Compound & Symmetry & Theory & Result \\
\hline
SeO2 & Cc & DFT-LDA & unit-cell volume 311.6 Å³; number of atoms in the cell 24 \\
Co$_6$ZrSi$_6$ & #191 & DFT-LDA & volume of the conventional unit cell (Z = 1) 148.6 Å³ \\
Ga$_2$Al$_2$As$_3$Bi & #6 & PET-MAD-S 1.6+D3(BJ) (machine-learned potential) & unit cell volume (Z = 1) 197.4 Å³; volume per atom 24.68 Å³ \\
GeZn2O4 & I-42m & AM05 & cell volume V 184.7 Å³; number of atoms in the cell 14 \\
HgZn4STe4 & R3m & PBEsol+D3(BJ) & cell volume V (hexagonal axes) 783.1 Å³; number of atoms in the cell 30; volume per atom 26.10 Å³ \\
CuTe$_2$Br & #14 & r²SCAN+rVV10 & conventional cell volume (16 atoms) 461.3 Å³; volume per atom 28.83 Å³ \\
In$_2$S$_3$ & #167 & r²SCAN & cell volume V (hexagonal axes) 668.4 Å³; number of atoms in the cell 30 \\
Mg2VCl6 & C2/m & r²SCAN+U+rVV10 & volume of the conventional unit cell (Z = 2) 395.5 Å³; volume per atom 21.97 Å³ \\
GeNiSi & F-43m & GGA-PBEsol & unit cell volume 169.9 Å³; number of formula units Z 4 \\
Ir$_2$Ni & #164 & r²SCAN & volume of the unit cell 39.53 Å³; number of atoms in the cell 3 \\
monoclinic Cu$_2$GeS$_3$ & - & HISS & volume of the conventional unit cell (24 atoms) 442.1 Å³ \\
Ga3AlN2As2 & Pm & PET-OMat-S (machine-learned potential) & cell volume V 134.0 Å³; number of formula units Z 1 \\
AlAcK$_2$Se$_4$ & #10 & r²SCAN & unit cell volume (8 atoms) 237.9 Å³ \\
UAsTe & #129 & r²SCAN & volume of the conventional unit cell 157.5 Å³; number of formula units Z 2 \\
InSc$_2$N$_3$ & #164 & revPBE & cell volume 73.64 Å³; number of formula units Z 1 \\
RuPt & #166 & GGA-PBEsol & unit cell volume (hexagonal axes) 84.98 Å³; number of atoms in the cell 6 \\
zinc-blende AlP & #216 & GFN1-xTB (tight binding) & cell volume V (8 atoms) 172.1 Å³; volume per atom 21.51 Å³ \\
AgNa$_2$P & #63 & r²SCAN+rVV10 & unit cell volume 337.4 Å³; number of formula units Z 4; volume per atom 21.09 Å³ \\
GaPtLaSi & #63 & GGA-PBEsol & volume of the unit cell (Z = 4) 321.1 Å³ \\
4H-SnS$_2$ & - & r²SCAN+rVV10 & unit-cell volume 138.4 Å³; number of atoms in the cell 6 \\
GaHg$_2$CuSe$_3$S & #8 & PET-OMat-S (machine-learned potential) & unit cell volume 407.7 Å³; number of formula units Z 2 \\
Al$_2$CoW & #123 & GGA-PBEsol & unit cell volume 52.65 Å³; number of formula units Z 1; volume per atom 13.16 Å³ \\
4H-SiC & - & PW91 & cell volume V (8 atoms) 83.99 Å³ \\
Pt$_3$Pd$_3$Si$_8$ & #10 & GGA-PBEsol & cell volume (14 atoms) 219.7 Å³; volume per atom 15.69 Å³ \\
Al$_2$GaInN$_4$ & #160 & GGA-PBEsol & volume of the unit cell (hexagonal axes) 285.1 Å³; number of formula units Z 3 \\
NaCO3 & R-3c & MS2 & volume of the conventional unit cell (hexagonal axes) 373.0 Å³; number of atoms in the cell 30 \\
HfZrSi4C6 & Cm & r²SCAN & cell volume 289.8 Å³; number of formula units Z 2 \\
SnHf$_3$O$_8$ & #215 & TM & unit cell volume (12 atoms) 132.0 Å³ \\
CsInSe2 & C2/c & r²SCANh & unit cell volume 614.6 Å³; number of formula units Z 4; volume per atom 38.41 Å³ \\
SnPb$_2$SiAs$_4$ & #82 & PET-MAD-S 1.6 (machine-learned potential) & cell volume V 447.9 Å³; number of formula units Z 2; volume per atom 27.99 Å³ \\
Hf2ZrTiS8 & P-42m & GGA-PBE & cell volume V (12 atoms) 240.6 Å³ \\
Cu$_2$Ag$_2$Sr$_3$P$_4$ & #164 & r²SCAN & unit cell volume 236.6 Å³; number of atoms in the cell 11 \\